| Crystal | Space group | System | Theory | Conduction-band deformation potential [eV] |
|---|---|---|---|---|
| pyrite-type PtN2 | - | temperature: 600, bands: hse06, carriers: electrons, doping: 21 | strained cells' levels (r²SCAN, without spin-orbit coupling) | 8.1 |
| monoclinic CuAuAs2Te2 | Cc | temperature: 600, bands: hse06, carriers: electrons, doping: 19 | strained cells' levels (r²SCAN, without spin-orbit coupling) | 1.9 |